Calculated properties

crystal & space group & theory & remark & result \\
\hline
rock-salt MgS & Fm-3m & optB86b-vdW & - & unit cell volume (Z = 4) 141.0 Å³ \\
rutile NbO2 & P42/mnm & r²SCAN & - & cell volume V 70.62 Å³; number of atoms in the cell 6 \\
Pt2CuAl & I4/mmm & DFT-LDA & - & cell volume 106.2 Å³; number of atoms in the cell 8; volume per atom 13.28 Å³ \\
SnB2S4 & Cccm & r2SCAN+rVV10 & - & unit-cell volume (Z = 4) 514.4 Å³ \\
monoclinic Co5Si & No. 10 & GGA-PBEsol & doubtful: it relaxed to a cell whose proportions differ from the given one's by over 8% & unit cell volume 61.90 Å³; number of formula units Z 1; volume per atom 10.32 Å³ \\
cubic Tl2Cd2S3O12 & No. 198 & r²SCAN & - & unit-cell volume (76 atoms) 1128 Å³ \\
orthorhombic Pt3Mg5 & No. 65 & r²SCAN & - & cell volume (16 atoms) 262.9 Å³ \\
orthorhombic SnCaO3 & No. 62 & r²SCAN & - & conventional cell volume (Z = 4) 247.4 Å³ \\